| compound | symmetry | theory | result |
|---|---|---|---|
| lithium protactinium plutonium telluride (Li₃Pa₂PuTe₆) | C2/m | r2SCAN+rVV10 | magnetic moment per atom 0.00 μB/atom |
| I41/a SrAu2O4(112) on P-3m1 SrMg2As2(10-11) | - | r2SCAN+rVV10 | work of interfacial separation 2.44 J/m²; minimum interfacial distance 1.84 Å; interface dipole Δ 2.10 eV |